Crystal  Space group  Method  ⟨ρλ⟩ (orientational average) [10⁻¹⁶ Ω m²]  ρλ perpendicular to the c-axis [10⁻¹⁶ Ω m²]  ρλ along the c-axis [10⁻¹⁶ Ω m²]  Poisson's ratio (Voigt–Reuss–Hill average)  v_L (polycrystal) [km s⁻¹]  Transverse elastic wave velocity in the polycrystal [km s⁻¹]
AlNbCP  P3m1  PBEsol  15.73  20.86  10.54  0.343  6.896  3.368
NiIr3  P4/mmm  r2SCAN  4.936  4.668  5.575  0.257  5.467  3.127
tetragonal RuIrCuAl  No. 99  r2SCAN  10.04  7.812  23.37  0.305  5.534  2.929
tetragonal NbAgCuAl  No. 99  PBEsol  14.27  12.01  22.88  0.308  5.431  2.861